Simulation summary

| Compound | Symmetry | Functional | Compression modulus [GPa] |
|---|---|---|---|
| Zr4CaN5 | Immm | r2SCAN | 230 |
| Au2KPSe4 | I222 | BEEF-vdW | 15 |
| BeMgTe2 | I-42d | r2SCAN | 47 |
| ZnPd2Si | Cmcm | r2SCAN | 150 |
| CuBaAs | P6_3/mmc | PET-OMAD-S (machine-learned potential) | 54 |
| Ga3Sc5N8 | Cmmm | PET-OMat-S (machine-learned potential) | 190 |
| rhombohedral neodymium oxyfluoride | - | r2SCAN | 133 |
| ReWC | P6_3mc | r2SCAN | 382 |